When tetragonal ZnCuRh2 [P4/mmm] is calculated with r2SCAN meta-GGA, the nearest neighbours (Rh–Cu) is 2.57 Å and the nearest neighbours (Rh–Zn) is 2.57 Å.

We ran HSE06 hybrid DFT on monoclinic NiCaGe2O6 [P21/c] and found that its theoretical band gap is 4.22 eV.

When patrónite (VS4) is calculated with r2SCAN meta-GGA, the magnetic moment is 0.00 μB per atom.

We ran r2SCAN+rVV10 with HSE06 band edges on Tm_Cd in trigonal ZnCdSe2 [P3m1] (at the chemical potential limit most favorable to the defect) and found that its formation energy with Fermi level at valence band top (charge +1) is -0.24 eV and its formation energy with Fermi level at valence band top (charge 0) is 1.50 eV.

When hexagonal MoWSe4 [P-6m2] (at a temperature of 300 K) is calculated with r2SCAN+rVV10, the lattice thermal conductivity (a) is 52 W/(m K), the lattice thermal conductivity (b) is 52 W/(m K) and the lattice thermal conductivity (c) is 1.4 W/(m K).

When tetragonal ZnPd9Y2 [P4/mmm] is calculated with r2SCAN meta-GGA, the mean interband ε2 from 800 to 2500 nm is 29.

We ran r2SCAN+rVV10 on monoclinic CrSbSe4 [C2/m] and found that its exfoliation energy is 19.1 meV/Å², its exfoliation energy is 77 meV/atom, its exfoliation energy from a better stacking is 19.5 meV/Å², its layer states at Fermi level is 0.23 per eV per atom and its layer work function is 6.02 eV.

When hexagonal Hg2La(11-22) [P63/mmc] is calculated with r2SCAN meta-GGA, the surface energy is 0.74 J/m².